compound  symmetry  case  method  surface energy [J/m2]
triclinic K<sub>2</sub>Se<sub>3</sub>Sn  P-1  (100)-oriented surface  r2SCAN  0.16
cubic O<sub>4</sub>Sn<sub>3</sub>Zn  Fm-3m  (111)-oriented surface  r2SCAN  0.28